Simulation summary

AlNaSe2 (C2/c)
functional: DFT-r2SCAN
formation enthalpy: -1.23 eV per atom